Crystal & Space group & Functional & Result \\
\hline
ilmenite-type ZnGeO3 & R-3 & SevenNet-l3i5 (machine-learned potential) & cell volume (hexagonal axes, 30 atoms) 310.2 Å³; volume per atom 10.34 Å³ \\
SnSi$_4$C$_5$ & P3m1 & DFT-LDA & cell volume 112.4 Å³; number of formula units Z 1 \\
Ta3NbNi2 & Cmmm & r²SCAN & cell volume 371.8 Å³; number of atoms in the cell 24; volume per atom 15.49 Å³ \\
La2Ni3Cu & Fmmm & r²SCAN & cell volume (48 atoms) 934.6 Å³ \\
CrNi2P2O8 & P21/c & PBE+U & cell volume 301.3 Å³; number of atoms in the cell 26 \\
MgZr$_3$Au$_2$NiAl$_2$ & Amm2 & HSE & cell volume 325.0 Å³; number of formula units Z 2 \\
omeiite (OsAs2) & Pnnm & vdW-DF3-opt2 & cell volume 103.0 Å³; number of atoms in the cell 6 \\
PdAuSn$_4$ & P4/mmm & PET-OMat-S (machine-learned potential) & cell volume 149.4 Å³; number of formula units Z 1; volume per atom 24.91 Å³ \\